DFT results

## orthorhombic Ta₂Pt₃Se₈ [Pbam], point defect Ptᵢ
r2SCAN with HSE06 band edges results
ZPL of the conduction-band-to-defect transition (initial charge state +1): 0.66 eV
relaxation energy E_rel (electron capture, initial charge +1): 0.10 eV
vertical emission energy for radiative electron capture by the +1 state: 0.57 eV
luminescence band width at 300 K for capture of an electron by the defect with charge +1: 0.17 eV

## Nb2O2(SO4)3 [Pna21], Cl on O's site, site 4a at 0.12 0.65 0.23
r2SCAN with HSE06 band edges results
remark: further charges may be stable
E_ZPL (hole capture, initial charge 0): 3.47 eV
relaxation energy E_rel (hole capture, initial charge 0): 0.82 eV
avg. phonon energy (h⁺ capture at q = 0): 100 meV
Huang–Rhys factor S (lower bound, hole capture, q = 0): 8.2
classical barrier for nonradiative hole capture in charge state 0: 2.13 eV
PL peak position for radiative hole capture by the 0 charge state: 2.65 eV